First-principles data

We ran rev-vdW-DF2 on WMoSe4 [Pmma] and found that its D_calc is 8.01 g/cm3 and its E_compound − E_competing phases is -1 meV atom⁻¹.
We ran DFT (r2SCAN) on Ti2Co3Al [No. 65] and found that its shear modulus is 108 GPa, its Young modulus is 267 GPa, its negative ratio of transverse to axial strain is 0.24, its D_calc is 6.53 g/cm3, its B is 172 GPa and its universal elastic anisotropy (A_U) is 0.04.
When Sc3CoCu2 [No. 123] is calculated with DFT-PBEsol, the ΔE_f is -0.3 eV per atom.
We ran DFT (LDA) on Hf2TiSnSe8 [No. 12] (remark: doubtful: it includes the strain energy of another functional's geometry) and found that its enthalpy of mixing ΔH_mix from the P-3m1 end members HfSnSe4 and HfTiSe4 is 25.29 meV atom⁻¹.
We ran hybrid DFT (HSE06) on LiNbO2 [P63/mmc] (-3.6% uniaxial strain along [11-20], other dimensions held) and found that its calculated minimum direct energy gap is 2.319 eV, its hole effective mass m_h* harmonically averaged over directions is 0.679 m0, its strain energy per atom is 20.17 meV atom⁻¹ and its uniaxial stress σ (positive in tension) is -19.17 GPa.
We ran DFT-PBEsol on Zr4AgGa [I422] and found that its density of states within about 0.4 eV of the Fermi energy is 1.131 states/eV per atom.
We ran r²SCAN shifted to the HSE06 gap on KZnScF6 [No. 74] and found that its long-wavelength limit of the optical refractive index n_∞ is 1.41, its ε_inf is 1.98, its refractive index at 589 nm is 1.41, its Δn (long-wavelength limit) is 0.021, its optical anisotropy Δn (589 nm) is 0.022 and its Abbe's number is 81.
We ran DFT (r2SCAN) on Ba2HCl2F [No. 129] and found that its energy above the convex hull is 0.0 meV atom⁻¹, its E_coh per atom is 4.40 eV per atom and its D_calc is 4.33 g/cm3.
When CrPSeS3 [No. 12] (600 K) is calculated with r²SCAN+rVV10, the phonon frequency at which cumulative κ_lat reaches 50% of the total is 46 cm^-1 and the phonon frequency at which cumulative κ_lat reaches 90% of the total is 125 cm^-1.
When Ag substituting for Ni (site 1 of 2) in CaNi4O8 [R-3m] (1 in 8) is calculated with DFT (r2SCAN), the density of states within about 0.4 eV of the Fermi energy is 0.277 states/eV per atom, the spin polarization near the Fermi level is 13.61 %, the M_tot per cell is 2.932 μB and the max. atomic spin moment m_s is 1.693 μB.
When MgMnGe2O6 [No. 146] is calculated with r²SCAN+U, the maximum local magnetic moment is 4.14 μB, the magnetization is 0.00 T and the lowest energy among non-FM spin configurations, referenced to FM is -7.7 meV per magnetic atom.
When YCuS2 [No. 19] is calculated with DFT (r2SCAN), the average Bader volume of Y is 14.2 Å^3, the average Bader volume of Cu is 14.3 Å^3 and the average Bader volume of S is 25.8 Å^3.
When Ni2RuCu [P4/mmm] is calculated with DFT (r2SCAN), the small-sphere absorption in water over the 400–700 nm range is 10 μm²/μm³ and the small-sphere absorption in water over the 700–1350 nm range is 2.3 μm²/μm³.
We ran rVV10 on LaB6 [Pm-3m] and found that its calculated band gap is 0.0 eV.
When the BaxCa1−xTiO3 (x = 0.5)/KTaO3 heterojunction on KTaO3(001) is calculated with a dielectric-dependent hybrid + spin-orbit coupling, the valence band offset of Ba0.5Ca0.5TiO3 with respect to KTaO3 is 0.306 eV, the calculated bandgap of Ba0.5Ca0.5TiO3 is 3.302 eV and the calculated bandgap of KTaO3 is 3.775 eV.
We ran r²SCAN+rVV10 on SbSe2 [No. 12] and found that its energy above the convex hull is 10 meV atom⁻¹, its E_coh per atom is 2.97 eV per atom, its D_calc is 5.46 g/cm3 and its E_form (SOC) is -0.224 eV per atom.
When NbMnPd6 [P4/mmm] is calculated with r²SCAN, quasi-harmonic to first order, the mean linear thermal expansion coefficient at room temperature from r2SCAN is 11.25 ×10⁻⁶ K⁻¹, the mean linear CTE (300–1000 K, r2SCAN) is 11.6 ×10⁻⁶ K⁻¹, the average Grüneisen parameter at room temperature (r2SCAN) is 2.30 and the r2SCAN thermal pressure coefficient at room temperature is 6.07 MPa/K.
When ordered Hg0.8Zn0.2S [No. 119] (uniaxial strain ∥ [100]: +0.5%) is calculated with DFT (r2SCAN), the softest optical mode frequency at q = 0 (negative if unstable) is 14.47 cm^-1.
We ran DFT (r2SCAN) on Ti5InBi2 [I4/mcm] (remark: metallic, and in good metals electrons carry most of the heat) and found that its bulk/shear modulus ratio is 1.99, its longitudinal sound velocity is 4.74 km/s, its transverse wave speed c_T is 2.60 km/s, its mean sound speed is 2.90 km/s, its Debye temperature θ_D is 321 K and its lower limit of lattice thermal conductivity is 0.76 W/mK.
We ran DFT (r2SCAN) on TaRuAs [No. 216] and found that its energy above the convex hull is 0.0 meV atom⁻¹, its E_coh per atom is 6.23 eV per atom, its D_calc is 11.35 g/cm3 and its E_form (SOC) is -0.520 eV per atom.
We ran BEEF-vdW on TiPt2Se4Te2 [No. 8] and found that its volume per atom is 25 Å3/atom.
We ran DFT (r2SCAN) on Zn6VO4(PO4)3 [No. 1] and found that its average Bader charge of Zn is 1.41 e, its average Bader charge of V is 2.28 e, its average Bader charge of P is 3.88 e and its average Bader charge of O is -1.40 e.
When Pb at the Si position (Pb_Si) in a-Si–N (42.9 at.% Si and 57.1 at.% N) (site-averaged) is calculated with hybrid DFT (HSE06) (remark: this method missed its lab check in oxides; a learned potential made the glass), the vertical trap level above the valence band edge for q = -1 → -2 is 2.89 eV and the vertical transition level (-1 → -2), depth below the conduction band minimum is 1.34 eV.
When MoPd2Au [P4/mmm] is calculated with PBEsol + spin-orbit coupling, the T_c (μ* = 0.10) is 0.39 K and the T_c (μ* = 0.16) is 0.00 K.